Simulation summary

According to r2SCAN+rVV10, ZnInGeSb3 (Cm) has a ΔE_f of -0.07 eV/atom.